{"formula": "trigonal Sb2Te(0001) grown on orthorhombic PdP2O6(210)", "xc": "r2SCAN+rVV10", "shortest distance across [Å]": 2.63, "interface dipole [eV]": -3.04}
{"formula": "SiTe", "sg": "Cmc21", "xc": "r2SCAN+D3(BJ)", "lowest optical phonon at the zone centre (negative if imaginary) [cm⁻¹]": 56.97}